Calculated properties

Bi2Cl2STe in Cm by PET-OMAD-S+D3(BJ) (machine-learned potential) → unit cell volume 336.5 Å³, number of atoms in the cell 12